Computed values

Compound, Space group, Method, Result
CsBa7Hf8N16, "Amm2, No. 38", DFT-r2SCAN, unit cell volume (Z = 2) 1160 Å³; volume per atom 18.12 Å³
HoCuO2, "P2_1/c, No. 14", r2SCANh, unit cell volume (Z = 4) 215.5 Å³; volume per atom 13.47 Å³
ScAgZn2, "Fm-3m, No. 225", DFT-r2SCAN, unit cell volume (16 atoms) 261.9 Å³; volume per atom 16.37 Å³
PbCaTi2O6, "I-42m, No. 121", MACE-MPA-0 (machine-learned potential), unit cell volume 241.4 Å³; number of formula units Z 2
CsBaLuI6, "P312, No. 149", DFT-PBE, unit cell volume (9 atoms) 518.2 Å³
MoTc2C2, "P6_3/mmc, No. 194", DFT-r2SCAN, unit cell volume (Z = 2) 110.3 Å³; volume per atom 11.03 Å³
W5Mo3, "P2, No. 3", DFT-r2SCAN, unit cell volume 127.0 Å³; number of formula units Z 1
Ga4Sb3As, "P-43m, No. 215", CHGNet 0.3.0 (machine-learned potential), unit cell volume 226.2 Å³; number of formula units Z 1
Y2Ru3Ni, "R-3m, No. 166", PET-OMAD-S (machine-learned potential), unit cell volume (hexagonal axes) 299.1 Å³; number of atoms in the cell 18
Mn4Fe3Ni, "P4/mmm, No. 123", DFT-PBEsol, unit cell volume 87.36 Å³; number of atoms in the cell 8
Fe6NiSn, "R-3m, No. 166", DFT-r2SCAN, "unit cell volume (hexagonal axes, Z = 3) 306.7 Å³"
MgTe, F-43m, HSEsol, unit cell volume 265.2 Å³; number of atoms in the cell 8
Y6BiO12, "R-3, No. 148", r2SCAN+SOC, "unit cell volume (hexagonal axes, 57 atoms) 794.5 Å³; volume per atom 13.94 Å³"
Ge2Ga2S5, "P-3m1, No. 164", rev-vdW-DF2, unit cell volume 173.8 Å³; number of formula units Z 1
RaPdO2, "Cmcm, No. 63", DFT-r2SCAN, unit cell volume (16 atoms) 324.3 Å³
hcp dysprosium, -, MS2, unit cell volume 60.90 Å³; number of atoms in the cell 2